{"compound": "MnFeB2", "space_group": "Pmc21", "method": "GGA-PBEsol", "unit-cell volume [Å³]": 63.42, "number of formula units Z": 2, "volume per atom [Å³]": 7.927}